Computed values

formula & symmetry & theory & remark & magnetization M [μB per atom] \\
\hline
SmCr2Si2 & I4/mmm & DFT (PBEsol) & 4f moments left out & 0.00 \\
Gd2MnFe2 & Immm & DFT (PBEsol) & - & 2.60 \\